Simulation summary

## CuZn2AlTe4 (I-42m)
r2SCAN meta-GGA results
unit cell volume: 447.5 Å³
number of atoms in the cell: 16

## α′-CoFe
AM05 results
conventional cell volume: 21.82 Å³
number of atoms in the cell: 2

## Ca₄AuZn (P4/mmm)
r2SCAN meta-GGA results
unit cell volume: 178.9 Å³
number of atoms in the cell: 6
volume per atom: 29.81 Å³

## Ba₂Au₂SnSbGe₄ (Amm2)
PET-OMat-S (machine-learned potential) results
cell volume V: 513.8 Å³
number of formula units Z: 2
volume per atom: 25.69 Å³